Computed values

When triclinic C₁₂H₁₂ClN₃O₅ (P1̄) is calculated with r²SCAN+rVV10, the 2p orbital population per C atom (occupied states) is 2.7, the VBM-referenced center of mass of the occupied C 2p partial DOS is -5.04 eV, the 1s orbital population per H atom (occupied states) is 0.7, the VBM-referenced center of mass of the occupied H 1s partial DOS is -5.48 eV, the 2p orbital population per O atom (occupied states) is 4.4 and the VBM-referenced center of mass of the occupied O 2p partial DOS is -3.65 eV.